Cs2WO2F4 [C2/m] by r²SCAN -> unit cell volume (Z = 2) 344.3 Å³
SbH4Br [P4/nmm] by r2SCAN+D3(BJ) -> unit cell volume (12 atoms) 179.1 Å³
gamma-TiAl [P4/mmm] by PBE -> unit cell volume 32.42 Å³, number of atoms in the cell 2
hexagonal Ag3Zn intermetallic [P6_3/mmc] by LDA -> unit cell volume (8 atoms) 123.1 Å³, volume per atom 15.39 Å³